First-principles data

Crystal & Symmetry & Functional & Result \\
\hline
NH4PbCl3 & R3, no. 146 & r²SCAN & field gradient Vzz (N) 0.20 ×10²¹ V/m²; field gradient's asymmetry (N) 0.00; quadrupole coupling size (N) 0.101 MHz; highest NQR line (N) 0.076 MHz; field gradient Vzz (Pb) -5.19 ×10²¹ V/m²; field gradient's asymmetry (Pb) 0.00 \\
NiRhIrPd & P4mm, no. 99 & r²SCAN & field gradient Vzz (Pd) 2.10 ×10²¹ V/m²; field gradient's asymmetry (Pd) 0.00; quadrupole coupling size (Pd) 33.6 MHz; highest NQR line (Pd) 10.1 MHz \\
AgPtO3 & R-3, no. 148 & r²SCAN & field gradient Vzz (Ag) 0.85 ×10²¹ V/m²; field gradient's asymmetry (Ag) 0.00; field gradient Vzz (O) -11.6 ×10²¹ V/m²; field gradient's asymmetry (O) 0.22; quadrupole coupling size (O) 7.17 MHz; highest NQR line (O) 2.13 MHz \\
Cs4Mg2PbSn & Amm2, no. 38 & r²SCAN & field gradient Vzz (Sn) 3.55 ×10²¹ V/m²; field gradient's asymmetry (Sn) 0.67 \\
La3Mg4Ni4 & Immm, no. 71 & r²SCAN & field gradient Vzz (Mg) 0.83 ×10²¹ V/m²; field gradient's asymmetry (Mg) 0.84; quadrupole coupling size (Mg) 3.99 MHz; highest NQR line (Mg) 1.08 MHz \\
Ti5AgAl4 & P4/mmm & r²SCAN & field gradient Vzz (Ag) -7.32 ×10²¹ V/m²; field gradient's asymmetry (Ag) 0.04 \\
Au2Zn3Sn2 & P63/mmc, no. 194 & r²SCAN & field gradient Vzz (Sn) 1.22 ×10²¹ V/m²; field gradient's asymmetry (Sn) 0.00 \\
LaNi2In3 & P6/mmm & r²SCAN & field gradient Vzz (Ni) -2.27 ×10²¹ V/m²; field gradient's asymmetry (Ni) 0.54; quadrupole coupling size (Ni) 8.91 MHz; highest NQR line (Ni) 4.66 MHz \\